V2SiO4 [Fd-3m], temperature: 600 by HSE06 → HSE06-BTE ratio of four-phonon to total scattering for heat-conducting modes at T = 600 K 15.2 %, phonon mean free path at 50% cumulative lattice thermal conductivity at 600 K (BTE, HSE06) 35.0 nm
Al6NP4As [P3m1], at a pressure of 6 GPa by MS1 → cell volume per atom 18.2 Å³/atom
C24H24Cu2N6O12 [P-1] by r2SCAN+rVV10 → convex hull distance ΔE_hull 309 meV per atom, cohesive energy 4.89 eV per atom, calculated density 1.96 g/cc
Pn-3m Cu2O(111)/Fd-3m Si(111) interface by r2SCAN+rVV10 → smallest cross-interface atomic separation 1.67 Å
melt-quenched amorphous Si19.3B12.6Mg5.2O62.8 by r2SCAN+rVV10 (remark: a learned potential made the glass) → speed of sound (longitudinal) 5.42 km s⁻¹, transverse sound speed c_T 3.09 km s⁻¹
LaCo2Zn2 [I4/mmm] by HSE06 (remark: doubtful: a missing or small moment may come from starting with too little spin, or none) → E_form 0.21 eV per atom
In2Pt3Mg2 [R-3m] by r²SCAN → electronic DOS at the Fermi energy 0.23 per eV per atom
C20H20I2N8 [P-1] by HSE06 → calculated smallest direct gap 3.58 eV, calculated SOC-corrected band gap 3.51 eV, calculated minimum direct band gap with spin-orbit coupling 3.57 eV
Y4Ga2C [I4/mmm] by r²SCAN → localised surface plasmon Q factor (−ε_1/ε_2) for 633 nm light 0.02, solar absorptance at zero transmittance 48 %, luminous transmittance of a 10 nm thick film 25 %, spectral width of the hyperbolic regime 0.00 eV, average interband ε₂ between 800 and 2500 nm 22
yellow-phase cesium tin triiodide [Pnma], lattice parameters and atomic positions from r2SCAN+rVV10 by HISS → calculated band gap E_g 2.87 eV
Ba2YCu2F11 [P32] by HSE06 → calculated smallest direct gap 4.91 eV
HgCd2Te2Se [Cmc21], Se vacancy by DD-RSH-CAM → charge-state transition level (+2/0) referenced to the VBM 0.71 eV, charge-state transition level (+2/0) under the CBM 0.63 eV